Calculated properties

Formula  Symmetry  Case  Method  Remark  Result
CdCsH4K  Cmcm  -  r2SCAN shifted to the HSE06 gap  -  direct absorption onset at α = 1 μm⁻¹ 4.39 eV; theoretical E_onset − Eg 0.65 eV; direct absorption onset at α = 10 μm⁻¹ 5.13 eV; direct absorption coefficient at 589 nm 0.00 per μm; theoretical maximum power conversion efficiency of a 0.5 μm thick solar cell from direct absorption 0.0 %
BiO2Rb  C2/c  at T = 300 K  r2SCAN meta-GGA  -  lattice thermal conductivity along the a axis 2.0 W/m-K; lattice contribution to the b-axis thermal conductivity 0.91 W/m-K; κph ∥ c 3.2 W/m-K
PbTeO3  P41  Pb vacancy, in the growth that favours it most  r2SCAN with HSE06 band edges  further charges may be stable  energy of formation for net charge +3 with the electron chemical potential at the VBM 0.87 eV; energy of formation for net charge +2 with the electron chemical potential at the VBM 1.11 eV; energy of formation for net charge +1 with the electron chemical potential at the VBM 2.82 eV; energy of formation for net charge 0 with the electron chemical potential at the VBM 3.41 eV; energy of formation for net charge -2 with the electron chemical potential at the VBM 5.48 eV
AuCo2Sn4  R-3m  -  r2SCAN meta-GGA  -  rigidity modulus 48.9 GPa; Young's modulus E 128 GPa; Poisson's ratio σ 0.31; density ρ 9.70 g/cm^3; incompressibility K 112 GPa; universal anisotropy index A^U 0.30
Bi3InS6  R3m  ε_biax = +4.5% in the (0001) plane, all other strains zero  r2SCAN+D3(BJ)  without LO-TO splitting  highest phonon wavenumber at q = 0 (without LO–TO splitting) 246 cm-1
H6MgV  R-3m  -  GAM  -  density of states within about 0.2 eV of the Fermi energy 0.348 states/eV per atom; spin polarization P close to the Fermi level 67.15 %; largest on-site spin moment 1.411 μ_B
Al2BiSb  I-42d  vacancy on the Sb sublattice  r2SCAN+rVV10 with HSE06 band edges  -  number of singly occupied orbitals in the +1 charge state 0.00; number of singly occupied orbitals in the -1 charge state 0.00; number of singly occupied orbitals in the -2 charge state 1; number of singly occupied orbitals in the -3 charge state 0.00
Ga3Ge2RhY3  P-62m  -  r2SCAN meta-GGA  -  dip position in the reflection spectrum 580 nm; reflectance at the dip minimum 50 %